Calculated properties

HSE06 gives Cl6 Ga1 In2 Na1 (R-3) a bulk modulus B of 17 GPa. PET-MAD-S 1.6 (machine-learned potential) predicts that Hg1 Pb3 Te4 (P4/mmm) has a bulk modulus B of 39 GPa. r²SCAN predicts that Nb1 O1 Ti1 Zr2 (P4/mmm) has a bulk modulus B of 153 GPa. r2SCAN+U predicts that Al6 Be1 Co2 O12 (R-3m) has a bulk modulus B of 213 GPa.